{"compound": "Ce2Pt4Si2P", "space_group": "Cm", "method": "r2SCAN meta-GGA", "E_f [eV per atom]": -1.24}
{"compound": "CoNi3Cu3", "space_group": "I4mm", "method": "DFT (PBEsol)", "cell volume per atom [Å³ per atom]": 10.8}